Computed values

compound, space group, theory, Hill-averaged shear modulus GH [GPa], Hill-averaged Young's modulus [GPa], Hill-averaged Poisson ratio
Mo4Se2TeS5, Cm, rVV10, 25.79, 64.82, 0.257